First-principles data

KAl2O2N (Amm2) by r2SCAN+rVV10 → volume of the conventional unit cell (24 atoms) 296.6 Å³
As3Sb (Pm) by LDA → unit cell volume (Z = 1) 91.49 Å³
Rh3Al2 (I4/mmm) by r2SCAN → unit cell volume (10 atoms) 134.0 Å³, volume per atom 13.40 Å³
niobium oxytrifluoride (P-42_1m) by r2SCAN+rVV10 → cell volume V (Z = 4) 264.8 Å³, volume per atom 13.24 Å³
Ca2Pt3Sn5 (Cmc2_1) by r2SCAN → conventional cell volume (40 atoms) 881.2 Å³, volume per atom 22.03 Å³
Cu3AsSe4 (Pc) by PET-MAD-S 1.6 (machine-learned potential) → volume of the unit cell (Z = 2) 342.0 Å³, volume per atom 21.37 Å³
RbPtF6 (R-3m) by r2SCAN → volume of the unit cell (hexagonal axes, 24 atoms) 383.8 Å³
Na2NiCl5 (I4mm) by LDA (remark: doubtful: it relaxed to a cell whose proportions differ from the given one's by over 8%) → cell volume V (16 atoms) 341.9 Å³
Ba2In2Sn5 (P4/mmm) by r2SCAN → volume of the unit cell 280.3 Å³, number of formula units Z 1, volume per atom 31.14 Å³
MnPd10 (C2/m) by PET-OMat-S (machine-learned potential) → unit cell volume 334.1 Å³, number of formula units Z 2
CoNi2Si6 (Immm) by optB86b-vdW → unit cell volume 234.0 Å³, number of atoms in the cell 18, volume per atom 13.00 Å³
zinc-blende SrO (F-43m) by AFQMC → unit cell volume (8 atoms) 173.8 Å³
hexagonal close-packed germanium by r2SCAN → unit cell volume (2 atoms) 37.54 Å³
Sc4Si2TeSe (P2/m) by PET-OMat-S (machine-learned potential) → conventional cell volume 175.7 Å³, number of formula units Z 1, volume per atom 21.96 Å³
VNi (Pm-3m) by PET-OMat-S (machine-learned potential) → unit cell volume (2 atoms) 24.66 Å³
Ti4BC (Imma) by SevenNet-l3i5 (machine-learned potential) → cell volume V 339.7 Å³, number of formula units Z 4, volume per atom 14.15 Å³
LiIn2NpCl6 (C2/m) by r2SCAN+rVV10 → volume of the conventional unit cell (Z = 2) 544.4 Å³
La2NiTiO6 (P4/mmm) by PBEsol → volume of the conventional unit cell 115.1 Å³, number of formula units Z 1
copper indium telluride (R3m) by r2SCAN → cell volume (hexagonal axes) 363.4 Å³, number of formula units Z 3
KPaTeO6 (P-31c) by r2SCAN → cell volume 311.4 Å³, number of formula units Z 2, volume per atom 17.30 Å³
ScIn3O6 (P6/mmm) by r2SCAN → volume of the unit cell 255.8 Å³, number of atoms in the cell 20
KNa3Ga6 (I4mm) by r2SCAN → volume of the unit cell 484.7 Å³, number of formula units Z 2
Magnéli phase V5O9 (P-1) by r2SCAN+D3 → cell volume V (Z = 2) 276.6 Å³, volume per atom 9.880 Å³
La2CuTaN4 (P4/mmm) by r2SCAN → unit-cell volume 127.3 Å³, number of formula units Z 1
Cd2Mg2SSe3 (Cm) by HSE06 → unit cell volume (16 atoms) 427.8 Å³, volume per atom 26.74 Å³
CsNa2Br3 (Immm) by r2SCAN+rVV10 → cell volume (12 atoms) 400.9 Å³
GaPO4 (P21/c) by PBE → cell volume 106.2 Å³, number of formula units Z 2, volume per atom 8.850 Å³
CoV (Pm-3m) by MEAM (force field) → unit cell volume 22.66 Å³, number of atoms in the cell 2
NiCu (Pm-3m) by MS-B86bl → unit cell volume (2 atoms) 21.90 Å³
BiAsSb2S6 (Cm) by LDA (remark: doubtful: it relaxed to a cell whose proportions differ from the given one's by over 8%) → unit cell volume 447.8 Å³, number of atoms in the cell 20, volume per atom 22.39 Å³
Cu2PdO2 (P2/m) by r2SCAN+U → unit cell volume (5 atoms) 84.50 Å³
Hf6Ni2N (C2/m) by r2SCAN → conventional cell volume 310.0 Å³, number of formula units Z 2